Calculated properties

RuCo₂NiRh₂Al₆ in No. 25 was studied in PBEsol+DMFT, where its Sommerfeld constant equals 10.40 mJ/(mol K²).
a (100)-oriented YFePdSi₂ surface in No. 119 (9.9 Å film) was studied in PBEsol+DMFT, where its Sommerfeld constant equals 17.305 mJ/(mol K²).
MoWPt4 in Pmmn (2 + 2 superlattice) was studied in PBEsol+DMFT, where its Sommerfeld constant equals 8.550 mJ/(mol K²).
TiMoSSe₃ in No. 156 was studied in PBEsol+DMFT, where its Sommerfeld constant equals 2.934 mJ/(mol K²).
Y₂CoAl₃ in No. 8 was studied in PBEsol+DMFT, where its Sommerfeld constant equals 13.806 mJ/(mol K²).
Within PBEsol+DMFT, Co4Rh in I4/m (at 16 GPa) is found to have a Sommerfeld constant of 41.710 mJ/(mol K²).
Within PBEsol+DMFT, Ru4Cu5Al3 in P3m1 is found to have a Sommerfeld constant of 23.29 mJ/(mol K²).
Within PBEsol+DMFT, a (001)-oriented TiGa₂ surface in No. 141 (6.0 Å film) is found to have a Sommerfeld constant of 3.654 mJ/(mol K²).